First-principles data

tetragonal InRu$_{2}$Y$_{3}$ (P4/mmm), +2% isotropic strain within the (110) plane by PBEsol → softest optical mode frequency at q = 0 (negative if unstable) 57.91 cm⁻¹
rhombohedral As$_{3}$BIn$_{6}$P$_{4}$ (R3m) by r2SCAN → softest optical mode frequency at q = 0 (negative if unstable) 29.33 cm⁻¹
A-type Gd$_{2}$O$_{3}$, [1$\bar{1}$00], [0001] shear strain component = +2.25% by MACE-MPA-0 (machine-learned potential) → softest optical mode frequency at q = 0 (negative if unstable) 91.18 cm⁻¹
monoclinic Ca$_{2}$N$_{3}$Nb (C2/c) by HSE06 → softest optical mode frequency at q = 0 (negative if unstable) -41.44 cm⁻¹
La2Ir2Ni (Immm), +4.5% biaxial strain in the (001) plane, other dimensions held by HSE06 → softest optical mode frequency at q = 0 (negative if unstable) 45.80 cm⁻¹
AuIn2 (I4/mcm) by PET-OMat-S (machine-learned potential) (remark: doubtful: it relaxed to a cell whose proportions differ from the given one's by over 8%) → softest optical mode frequency at q = 0 (negative if unstable) 28.34 cm⁻¹
tetragonal CaIrRuSi$_{2}$ (I$\bar{4}$m2), with the lattice vectors of CaIrRuGe$_{2}$ by HSE06 → softest optical mode frequency at q = 0 (negative if unstable) 148.2 cm⁻¹
trigonal ordered Si$_{0.4375}$Ge$_{0.5625}$ (P3m1), under uniaxial strain of +1.6% in the [0001] direction by PBEsol → softest optical mode frequency at q = 0 (negative if unstable) 36.86 cm⁻¹
tetragonal AgCu$_{2}$Ir (P4/mmm) by HSE06 → softest optical mode frequency at q = 0 (negative if unstable) 80.88 cm⁻¹
rhombohedral B$_{2}$NP (R3m), +3% isotropic strain within the (10$\bar{1}$0) plane by PBEsol → softest optical mode frequency at q = 0 (negative if unstable) 294.9 cm⁻¹
tetragonal Al$_{2}$SSi (I$\bar{4}$2d), under uniaxial strain of +2% in the [100] direction by r2SCAN → softest optical mode frequency at q = 0 (negative if unstable) 129.0 cm⁻¹, average lattice thermal conductivity at 300 K 22.83 W m⁻¹ K⁻¹, phonon thermal conductivity κ$_{ph}$ in the plane normal to c at 300 K 23.04 W m⁻¹ K⁻¹, c-axis lattice thermal conductivity at 300 K 22.41 W m⁻¹ K⁻¹, isotropic average of the lattice thermal conductivity tensor at 300 K in the absence of isotopic disorder 22.98 W m⁻¹ K⁻¹
Zn6S5Te (Cm), +2% uniaxial strain along [010], other dimensions held by HSE06 → softest optical mode frequency at q = 0 (negative if unstable) 51.12 cm⁻¹
trigonal Cd$_{2}$RaSb$_{2}$ (P$\bar{3}$m1), at 6 gigapascals by r2SCAN → softest optical mode frequency at q = 0 (negative if unstable) 44.85 cm⁻¹
trigonal CrF$_{6}$InSn (P3) by r²SCAN+rVV10 (remark: doubtful) → softest optical mode frequency at q = 0 (negative if unstable) 33.09 cm⁻¹
tetragonal Ni$_{2}$Si$_{2}$Yb (I4/mmm), +1.5% isotropic strain within the (100) plane by MACE-MPA-0 (machine-learned potential) → softest optical mode frequency at q = 0 (negative if unstable) 122.5 cm⁻¹
rhombohedral InSbSc$_{2}$ (R$\bar{3}$m) by PBEsol → softest optical mode frequency at q = 0 (negative if unstable) 94.69 cm⁻¹
tetragonal LaMg$_{2}$Zn$_{2}$ (I4/mmm) by vdW-DF2 (remark: doubtful: the differences between the cells may be largely numerical noise or rounding) → softest optical mode frequency at q = 0 (negative if unstable) 94.95 cm⁻¹
cubic AlNi$_{2}$Si (Fm$\bar{3}$m) by HSE06 → softest optical mode frequency at q = 0 (negative if unstable) 153.3 cm⁻¹
LiNbO3-type MgO$_{3}$Si by PET-OMat-S (machine-learned potential) → softest optical mode frequency at q = 0 (negative if unstable) 260.2 cm⁻¹, average lattice thermal conductivity at 300 K 15.23 W m⁻¹ K⁻¹, phonon thermal conductivity κ$_{ph}$ in the plane normal to c at 300 K 15.63 W m⁻¹ K⁻¹, c-axis lattice thermal conductivity at 300 K 14.41 W m⁻¹ K⁻¹, isotropic average of the lattice thermal conductivity tensor at 300 K in the absence of isotopic disorder 15.42 W m⁻¹ K⁻¹; vs experimental value: MgO3Si (enstatite, Pbca): thermal conductivity = 4.5 W/(m K) (298 K, average of literature measurements, mostly 20-35 C), thermal conductivity = 4.34 W/(m K) (293 K), thermal conductivity = 4.47 W/(m K) (293 K)
hexagonal Al$_{3}$Ti$_{4}$ (P6/mmm), [1$\bar{1}$00], [0001] shear strain component = +4.5% by EAM (force field) (remark: doubtful: it relaxed to a cell whose proportions differ from the given one's by over 8%) → softest optical mode frequency at q = 0 (negative if unstable) 136.1 cm⁻¹
CaFePtSi2 (I-4m2) by SevenNet-l3i5 (machine-learned potential) → softest optical mode frequency at q = 0 (negative if unstable) 125.7 cm⁻¹
rhombohedral O$_{6}$PbRuSc$_{2}$ (R3), +2% isotropic strain within the (0001) plane by r2SCAN → softest optical mode frequency at q = 0 (negative if unstable) -302.5 cm⁻¹
trigonal Hg$_{2}$MgSTe$_{2}$ (P3m1) by PET-OMat-S (machine-learned potential) → softest optical mode frequency at q = 0 (negative if unstable) 18.59 cm⁻¹
tetragonal Au$_{5}$Pt (P4/mmm) by PBEsol → softest optical mode frequency at q = 0 (negative if unstable) 39.62 cm⁻¹
orthorhombic Au$_{2}$CuNiSn$_{2}$ (Immm), under uniaxial strain of +0.75% in the [001] direction by r2SCAN → softest optical mode frequency at q = 0 (negative if unstable) 51.23 cm⁻¹
Sn3InO (Pm-3m), +2% biaxial strain in the (001) plane by SevenNet-l3i5 (machine-learned potential) → softest optical mode frequency at q = 0 (negative if unstable) -284.3 cm⁻¹
rhombohedral ordered Cd$_{0.4}$Zn$_{0.6}$S$_{0.2}$Te$_{0.8}$ (R3m) by MACE-MPA-0 (machine-learned potential) → softest optical mode frequency at q = 0 (negative if unstable) 22.26 cm⁻¹
trigonal AlGa$_{4}$InSb$_{6}$ (P3m1), under uniaxial strain of -4.5% in the [11$\bar{2}$0] direction by r2SCAN → softest optical mode frequency at q = 0 (negative if unstable) 26.95 cm⁻¹
orthorhombic MgO$_{3}$V (Cmcm), +1.6% isotropic strain within the (100) plane by PBEsol → softest optical mode frequency at q = 0 (negative if unstable) 101.2 cm⁻¹
rhombohedral NY$_{2}$ (R$\bar{3}$m), with the lattice vectors of In$_{2}$N by HSE06 → softest optical mode frequency at q = 0 (negative if unstable) 58.47 cm⁻¹
tetragonal ordered Rb$_{0.5}$K$_{1.5}$S (P$\bar{4}$m2), with the lattice vectors of CsK$_{3}$S$_{2}$ by GAM → softest optical mode frequency at q = 0 (negative if unstable) 53.59 cm⁻¹
tetragonal ordered CuSn$_{0.5}$Ge$_{0.5}$P$_{2}$ (I$\bar{4}$) by PBEsol → softest optical mode frequency at q = 0 (negative if unstable) 90.20 cm⁻¹